Computed values

crystal; space group; functional; result
Sr2Al2Si3; C2/m; r²SCAN; "elastic modulus c44 37.8 GPa; elastic modulus c55 39.1 GPa; elastic modulus c66 26.1 GPa; elastic modulus c15 -10.5 GPa; elastic modulus c25 7.8 GPa; elastic modulus c35 -7.9 GPa"
Zr5NbC6; C2/m; r²SCAN; "elastic modulus c44 191 GPa; elastic modulus c55 190 GPa; elastic modulus c66 183 GPa; elastic modulus c15 -9.2 GPa; elastic modulus c25 9.6 GPa; elastic modulus c35 -0.1 GPa"
ZnNi2O4; I4_1/a; r2SCAN+U; elastic modulus c16 -2.5 GPa
elpasolite K2NaInF6; -; r²SCAN; "elastic modulus c11 97.9 GPa; elastic modulus c12 20.7 GPa; elastic modulus c44 19.4 GPa"
BaAgInSn2; I4mm; r²SCAN; "elastic modulus c11 63.3 GPa; elastic modulus c12 38.0 GPa; elastic modulus c13 42.9 GPa; elastic modulus c33 66.5 GPa; elastic modulus c44 25.6 GPa; elastic modulus c66 21.6 GPa"
Sr3Cu4Si4; Immm; r²SCAN; "elastic modulus c44 45.0 GPa; elastic modulus c55 42.4 GPa; elastic modulus c66 39.0 GPa"
Nb8In; I4/mmm; r²SCAN; "elastic modulus c11 198 GPa; elastic modulus c12 163 GPa; elastic modulus c13 129 GPa; elastic modulus c33 240 GPa; elastic modulus c44 48.5 GPa; elastic modulus c66 28.2 GPa"
ordered Sc0.25Ga0.75N; Cm; r²SCAN; elastic modulus c46 -4.4 GPa